HSEsol run on Ta2Mo3 in I4/mmm, #139 finished: lowest Γ-point phonon frequency excluding acoustic modes (imaginary reported as negative) = 87.30 cm⁻¹
r²SCAN+U run on Co3(PO4)4 in P21/c, #14 finished: magnetization = 0.20 T
DFT (r2SCAN) run on Mn8CuAl3B8 in P2/m, #10 finished: magnetization M = 0.00 Bohr magnetons per atom
DFT (r2SCAN) run on BaMg2InGa in I4mm, #107, (101) surface, top layer Ba, then Mg finished: work function = 2.11 eV
DFT (r2SCAN) run on Ru2TaIn in P4/mmm, #123 finished: average interband contribution to Im(ε) in the 800–2500 nm range = 18
DFT (r2SCAN) run on Hf6RuIn2 in P-62m finished: electric field gradient (EFG) V_zz at ruthenium nuclei = 18.0 ×10²¹ V/m², ruthenium electric field gradient (EFG) asymmetry parameter = 0.00, absolute value of the nuclear quadrupole coupling constant of ruthenium = 200 MHz, highest Ru NQR frequency = 59.9 MHz, electric field gradient (EFG) V_zz at indium nuclei = 16.4 ×10²¹ V/m², indium electric field gradient (EFG) asymmetry parameter = 0.00
DFT (r2SCAN) run on Sc2RuZn3 in R-3m, #166, (0001) surface, top layer 3 Zn, then Sc finished: work function = 4.52 eV
DFT (r2SCAN) run on melt-quenched amorphous SiO2, Br replacing O, ⟨E_f⟩ over sites, E_F − E_VBM = 0 eV, reservoirs: Br2 solid and O2 molecules (remark: the same calculation in HSE06 failed its lab check; a learned potential made the glass) finished: formation energy for q = +1 = 2.13 eV, formation energy for q = 0 = 6.23 eV, formation energy for q = -1 = 10.55 eV
DFT (r2SCAN) run on CaCuGe in P63/mmc, #194 finished: wavelength of the reflectance dip = 630 nm, reflectance at the dip minimum = 48 %
SCAN+rVV10 run on MgSc2SnO6 in R3, #146 finished: atomic volume = 11.4 Å³/atom
r²SCAN+U run on ilmenite-type MnSnO3 in R-3, #148 finished: average vibrational frequency of the manganese atoms = 184 cm⁻¹, average vibrational frequency of the tin atoms = 210 cm⁻¹, average vibrational frequency of the oxygen atoms = 434 cm⁻¹
r²SCAN+rVV10 run on Zn(0001) [P63/mmc]/GeSb2Te4(0001) [R-3m] interface finished: shortest film–substrate distance = 2.90 Å
DFT (r2SCAN) run on AlGa2B2P5 in R3m, #160, external pressure of 1.5 GPa finished: a-axis lattice constant = 3.582 Å, lattice constant c = 44.80 Å, crystallographic density D_x = 3.432 g/cm³, mean distance to the closest neighbouring atom = 2.124 Å, average of the 4 shortest interatomic distances from the Al site = 2.290 Å
r²SCAN+U run on Ba3V(BO3)3 in R-3, #148 finished: atomic volume = 13.3 Å³/atom
DFT (r2SCAN) run on Ba2AlRuO6 in R-3m, #166 finished: root-mean-square displacement of Ba along one axis at 298 K = 0.077 Å, root-mean-square displacement of Al along one axis at 298 K = 0.065 Å, root-mean-square displacement of Ru along one axis at 298 K = 0.054 Å, root-mean-square displacement of O along one axis at 298 K = 0.079 Å
r²SCAN + spin-orbit coupling run on BaSF in C2/m, #12, electrons finished: absolute Seebeck coefficient S(T = 600 K) at doping level N = 1e+18 cm⁻³ = -750 μV/K, absolute Seebeck coefficient S(T = 600 K) at doping level N = 1e+19 cm⁻³ = -552 μV/K, absolute Seebeck coefficient S(T = 600 K) at doping level N = 1e+20 cm⁻³ = -355 μV/K, absolute Seebeck coefficient S(T = 600 K) at doping level N = 1e+21 cm⁻³ = -166 μV/K
r²SCAN+rVV10 run on Ba5Hf4S13 in I4/mmm, #139 finished: hole effective mass in the ab plane = 1.2 m_0, m_h* (∥ c) = 6.8 m_0
r²SCAN+U run on tetragonal La2CoO4 in I4/mmm, #139 finished: minimum cobalt–oxygen bond distance d_min = 1.94 Å, minimum lanthanum–oxygen bond distance d_min = 2.30 Å
DFT (r2SCAN) run on CaY2Mg5 in I4/mmm, #139 finished: maximum spin moment within an atomic sphere = 0.19 μB
r²SCAN + spin-orbit coupling run on pyrite-type PtSb2, electrons (remark: The undoped crystal's own electrons and holes change the coefficient by 10 μV/K or more up to 10¹⁹ per cm³ at 300 K, up to 10²⁰ at 600 K and up to 10²⁰ at 900 K, and the second set's often at heavier doping and lower temperature too. Those values, of which some even have their sign reversed, hang on the gap, and on giving electrons and holes the same relaxation time. HSE06 gives these bands a gap of 0.11 eV) finished: (S²σ/τ)_max at room temperature subject to abs(S) ≥ 100 μV/K = 12 ×10¹⁰ W/(m K² s), (S²σ/τ)_max at T = 600 K subject to abs(S) ≥ 100 μV/K = 41 ×10¹⁰ W/(m K² s)
PET-MAD-S 1.6 (machine-learned potential) run on CsNa2P in R3m, #160 finished: atomic volume = 34.7 Å³/atom
r²SCAN+rVV10 run on Au(111) [Fm-3m]/Bi(0001) [R-3m] interface, lattice match 2 finished: work of separation = 1.12 J/m², shortest film–substrate distance = 2.76 Å, ΔΦ (Au relative to Bi) = 1.05 eV
DFT-PBEsol run on CaP2 in P21/m, #11, lattice fixed to that of CaAs2 finished: near-Fermi-level density of states (DOS, window half-width ≈ 0.2 eV) = 0.241 states/eV per atom
DFT (r2SCAN) run on Pt5Se4 in P21/c, at 300 K (remark: metallic, and in good metals electrons carry most of the heat; the lattice part leaves out scattering by electrons, so may be too high) finished: PBEsol Wiedemann-Franz electronic thermal conductivity κ_el at room temperature = 33 W/(m K), κ_lat (a axis) = 9.9 W/(m K), lattice thermal conductivity along [010] = 13 W/(m K), c-axis phonon thermal conductivity k_ph = 4.4 W/(m K)